| Formula | Symmetry | Functional | Result |
|---|---|---|---|
| V4Co2N | Fd-3m | r²SCAN + SOC | orbital moments (spins along a, Co) 0.049 μB |
| Ca3PdSi3 | Cmcm | DFT (r2SCAN) | states at the Fermi level 0.29 per eV per atom |
| Li2Mn(CO3)(PO4) | P21/m | r²SCAN+U | site moments (Mn) 3.34 μB |
| USn2S4 | Pbam | r²SCAN+rVV10 | site moments (U) 1.90 μB |